Calculations on ilmenite lithium metaniobate (+1% (11-20) biaxial strain) with optB88-vdW yield an elastic strain energy of 1.030 meV per atom and an average in-plane stress (σxx + σyy)/2 (tensile > 0) of 1.448 GPa. With DFT-r2SCAN, we obtain for tetragonal Ni12SiSb3 (#123) a bare plasma frequency ωpl of 3.19 eV, a root-mean-square Fermi velocity of 2.42 ×10⁵ m/s, a product of resistivity and mean free path of 13.2 ×10⁻¹⁶ Ω m², a lowest free-carrier plasma energy of 2.70 eV, a maximum plasma energy ħω_p of 3.41 eV and a ρ0λ along the best axis of 11.4 ×10⁻¹⁶ Ω m². Calculations on monoclinic Gd4Si3S12 (#14) with DFT-r2SCAN yield a ΔHf of -1.62 eV/atom. Calculations on amorphous Hf46Zr34Mg12Sr8 oxynitride with 6% N with r2SCAN+rVV10 (remark: a learned potential made the glass) yield a harmonic vibrational heat capacity per unit mass at 500 K of 0.407 J/(g K) and a harmonic vibrational heat capacity per unit mass at 600 K of 0.420 J/(g K).